formula  symmetry  functional  result
Hf-Ti-Fe compound Hf2Ti3Fe2  C2/m  r2SCAN meta-GGA  formation enthalpy -0.04 eV atom⁻¹
CaCO3(21-34) [R-3c] covered by InOF(100) [Fddd], fit 3  -  r²SCAN+rVV10  interfacial work of separation 1.40 J/m^2; shortest interfacial contact distance 2.08 Å; interface dipole potential step ΔV 0.837 eV